{"compound": "Ga2AlN3", "space_group": "Imm2", "system": "substitutional Mg impurity at the Al site", "method": "HSE06", "remark": "further charges may be stable", "transition level above valence band (0/-1) [eV]": 0.57, "transition level below conduction band (0/-1) [eV]": 3.20}
{"compound": "sinoite (Si2N2O)", "system": "pair made of a vacant O site and a substitutional Al impurity at the Si site", "method": "HSE06", "transition level above valence band (+1/-1) [eV]": 2.12, "transition level below conduction band (+1/-1) [eV]": 4.48}